Computed values

formula; symmetry; case; method; remark; result
cubic magnesium fluoride MgF2; Pa-3; (111) surface plane, 3 F termination above Mg4F2, from the bulk band edges; r2SCAN meta-GGA; -; surface ionization energy 9.93 eV
monoclinic magnesium zinc oxide Mg5ZnO6; C2/m; Zn antisite on the Mg site (ZnMg); the study of a defect in DD-RSH-CAM (on r2SCAN's structures); -; "DD-RSH-CAM donor transition level below the conduction band minimum 6.68 eV; depth of the deepest CTL from the closest band edge (DD-RSH-CAM functional) 0.76 eV"
rhombohedral GaO3Sb; R3m; at a pressure of 1.5 GPa; DFT (PBEsol); -; "lowest optical phonon frequency at Γ (imaginary shown as negative) 174.0 cm^-1; mean high-frequency relative permittivity 5.345; long-wavelength refractive index n∞ averaged over polarisation directions 2.312; signed birefringence (nε − nω) -0.121"
LaP5O14; P1; -; r2SCAN meta-GGA; -; "mean net atomic charge of La from Bader analysis 2.43 e; mean net atomic charge of P from Bader analysis 3.88 e; mean net atomic charge of O from Bader analysis -1.56 e"
wolframite-type GaTaO4; P2/c; Ga vacancy, in the growth that favours it most; r2SCAN with HSE06 band edges; -; "defect formation energy at the valence band maximum (q = +2) 3.64 eV; defect formation energy at the valence band maximum (q = +1) 4.88 eV; defect formation energy at the valence band maximum (q = -1) 7.65 eV; defect formation energy at the valence band maximum (q = -3) 10.55 eV"
rhombohedral cesium potassium cadmium phosphide Cs2K2CdP2; R-3m; (11-20) surface plane, 5.8 Å thick film; HSE06 hybrid DFT; -; "mean NN distance 2.939 Å; z_max − z_min of the slab's atomic positions 3.442 Å; shortest nearest-neighbor distance 2.420 Å"
ZnAlON; Pca21; -; r2SCAN meta-GGA; -; "highest lattice vibrational frequency 936 cm^-1; zone-center wavenumber νLO of the highest longitudinal mode 936 cm^-1; phonon band center 423 cm^-1; Debye characteristic temperature from the first moment of the phonon spectrum 811 K; widest gap in the phonon density of states 62 cm^-1; ZPE 78.6 meV/atom"
orthorhombic cesium magnesium zinc arsenide CsMg2Zn2As3; Pmmm; -; PET-OMAD-S+D3(BJ) (machine-learned potential); -; lowest optical phonon frequency at Γ (imaginary shown as negative) 52.35 cm^-1
Heusler-type Mn3Si; -; -; r2SCAN meta-GGA; -; "distance between nearest manganese atoms 2.44 Å; dNN(Mn–Si) 2.44 Å"
monoclinic C3CoS6Ta6; C2/m; -; HSE06 hybrid DFT; -; calculated band gap 0.00 eV
cubic cesium strontium cadmium chloride Cs2SrCdCl6; Fm-3m; biaxially strained by -0.8% in the (110) plane; PET-OMAD-S (machine-learned potential); -; atomic volume 31.2 A^3/atom
tetragonal BeMgP4Si2; I-4; Si antisite on the Be site (SiBe), in the growth environment that most promotes this defect; r2SCAN with HSE06 band edges; further charges may be stable; "defect formation energy at the valence band maximum (q = +2) -1.79 eV; defect formation energy at the valence band maximum (q = +1) -0.42 eV; defect formation energy at the valence band maximum (q = 0) 1.42 eV"
orthorhombic zirconium selenide ZrSe5; Cmcm; hole carriers; HSE06 + spin-orbit coupling; -; "(PF/τ)_max (600 K, abs(S) ≥ 100 μV/K) 22 ×10¹⁰ W/(m K² s); (PF/τ)_max (900 K, abs(S) ≥ 100 μV/K) 30 ×10¹⁰ W/(m K² s)"
Au3GeP7; P21/m; holes; r2SCAN + spin-orbit coupling; The undoped crystal's own electrons and holes change the coefficient by 10 μV/K or more up to 10²⁰ per cm³ at 300 K, up to 10²¹ at 600 K and up to 10²¹ at 900 K, and the second set's often at heavier doping and lower temperature too. Those values hang on the overlap, and on giving electrons and holes the same relaxation time. r2SCAN can close a real gap. HSE06 gives these bands no gap; "Seebeck coefficient S at T = 600 K and doping concentration 1e+18 cm⁻³ 9 μV/K; Seebeck coefficient S at T = 600 K and doping concentration 1e+19 cm⁻³ 10 μV/K; Seebeck coefficient S at T = 600 K and doping concentration 1e+20 cm⁻³ 19 μV/K; Seebeck coefficient S at T = 600 K and doping concentration 1e+21 cm⁻³ 44 μV/K"
In2GaAlSiTe4; P1; temperature: 300; r2SCAN+rVV10; -; "largest principal value of the r2SCAN BTE lattice thermal conductivity tensor at 300 K 4.93 W m-1 K-1; isotropic average of the lattice thermal conductivity tensor at 300 K without isotopic disorder (phonon Boltzmann equation, r2SCAN meta-GGA) 4.48 W m-1 K-1; four-phonon (4ph) share of scattering among the phonons responsible for heat transport at 300 K from the Peierls–Boltzmann equation in r2SCAN 8.4 %; phonon MFP at 50% of cumulative κL at 300 K from the Boltzmann transport equation with r2SCAN 111.5 nm; κph,a (300 K, r2SCAN BTE) 4.27 W m-1 K-1; κph(300 K) parallel to b from the Peierls–Boltzmann equation at the r²SCAN level 4.20 W m-1 K-1"
tetragonal As2GaIn2P; I-4m2; -; DFT (PBEsol); -; lowest optical phonon frequency at Γ (imaginary shown as negative) 55.71 cm^-1
Cu2InSn; Amm2; -; r2SCAN meta-GGA; -; "bare conduction-electron plasma energy Ep 8.33 eV; minimum principal-axis bare plasma energy ħω_p,min 7.29 eV; lowest volume plasmon energy Ep 12.57 eV; plasmonic FOM (−Re ε/Im ε) at 633 nm 0.78; solar absorptance αs (opaque) 21 %; T_lum (film thickness 10 nm) 16 %"
tetragonal double perovskite CdO6Sr2W; -; -; r2SCAN meta-GGA; -; "Vzz at the Sr nucleus -8.50 ×10²¹ V/m²; EFG asymmetry (Sr) 0.00; abs(CQ) for Sr 62.7 MHz; highest zero-field quadrupole resonance frequency of the Sr nuclei 10.4 MHz; Vzz at the Cd nucleus -0.39 ×10²¹ V/m²; EFG asymmetry (Cd) 0.00"
orthorhombic rubidium copper chloride Rb2CuCl4; Cmce; 300 K; r2SCAN+rVV10; -; "κL 0.75 W m-1 K-1; lattice thermal conductivity κ_pure of isotopically pure material 0.75 W m-1 K-1; κL at 100 nm grain size 0.63 W m-1 K-1; phonon thermal diffusivity 0.52 mm²/s; isochoric volumetric heat capacity 1.45 MJ/(m³ K); specific-heat-weighted anharmonic phonon linewidth in percent of frequency 7.5"
monoclinic sodium gallium arsenide NaGaAs; C2/m; -; BLYP+D3(BJ); without LO-TO splitting; highest-frequency Γ mode without LO–TO splitting 279 cm^-1
monoclinic intermetallic CaCuZn11; C2/m; -; r2SCAN meta-GGA; -; resistivity × MFP, worst axis 12.0 ×10⁻¹⁶ Ω m²
orthorhombic magnesium cobalt fluoride MgCoF5; Immm; -; r2SCAN+U; -; formation energy per atom -2.78 eV/atom
C7H10NO5P; P-1; -; r2SCAN+rVV10; -; "hole mass 5° off the a-axis 1.2 m_e; effective hole mass along a direction 6 degrees from the crystallographic b axis 11 m_e"
Sr4Cu2O7; P21/c; interstitial H, in equilibrium with the phases into which the crystal would decompose; r2SCAN with HSE06 band edges; -; "defect formation energy at the valence band maximum (q = +1) -0.52 eV; defect formation energy at the valence band maximum (q = 0) 0.99 eV; defect formation energy at the valence band maximum (q = -1) 3.85 eV"
Y2MgIn3; Fmmm; -; r2SCAN meta-GGA; -; "interband ε2 at 0.5 eV 42; interband ε2 at 0.75 eV 37; interband ε2 at 1 eV 26; interband ε2 at 1.25 eV 25; interband ε2 at 1.5 eV 20; interband ε2 at 2 eV 23"
InAlCl6; C2; -; r2SCAN meta-GGA; -; r²SCAN energy gap without spin-orbit interaction 4.39 eV
PdBi3; Im-3; (100) surface; r2SCAN meta-GGA; -; vacuum work function 4.23 eV
Ni(001) on LiF(110) (rock salt structure); -; -; r2SCAN+rVV10 with HSE06 band edges; -; Schottky barrier to the conduction band 5.47 eV
cubic intermetallic V6WAl; Pm-3; -; r2SCAN meta-GGA; -; "Vzz at the V nucleus -3.89 ×10²¹ V/m²; EFG asymmetry (V) 0.74; abs(CQ) for V 4.89 MHz; highest zero-field quadrupole resonance frequency of the V nuclei 0.987 MHz; Vzz at the W nucleus 0.00 ×10²¹ V/m²; Vzz at the Al nucleus 0.00 ×10²¹ V/m²"
Ba2MgAu2; Ibam; -; r2SCAN meta-GGA; -; "average atomic basin volume of barium from Bader analysis 31.6 Å3; average atomic basin volume of magnesium from Bader analysis 10.2 Å3; average atomic basin volume of gold from Bader analysis 47.0 Å3"
LaCuMgTe3; P21/m; -; r2SCAN+rVV10; -; ΔE(VB1–VB2) 0.20 eV
rhombohedral AlGeSe; R-3m; -; r2SCAN+rVV10; -; formation energy per atom -0.58 eV/atom